Simulation summary

| formula | space group | system | method | volume [Å³/atom] |
|---|---|---|---|---|
| InGa2N2As | Imm2 | - | DFT (LDA) | 16 |
| Ba4Zn3Ga | Pmm2 | - | DFT (r2SCAN) | 35 |
| Ba6Bi2IBr3 | C2/m | - | r²SCAN+rVV10 | 40 |
| IrZn2Ga | P6_3/mmc | - | DFT (r2SCAN) | 15 |
| Ta5Al | Cmmm | +2.25% uniaxial strain along [010] | DFT (r2SCAN) | 18 |
| RbPuTe2 | P6_3/mmc | - | r²SCAN+rVV10 | 39 |
| Al2In2GaN5 | R-3m | - | MACE-MPA-0 (machine-learned potential) | 11 |
| Al5GaAsP5 | R3 | - | DFT-PBEsol | 21 |